Computed values

compound, functional, grain boundary segregation free energy [eV], solute segregation energy at the strongest trapping site [eV], volume change per solute atom [Å³]
As-doped Cu at 400 K, r2SCAN meta-GGA, -0.662, -0.862, 5.12